- MnRh$_{2}$Zr$_{3}$ (space group P4/mmm): r2SCAN DOS at the Fermi level 0.72 per eV per atom
- Ag6Zn2Al3 (space group R-3m): r2SCAN DOS at the Fermi level 0.30 per eV per atom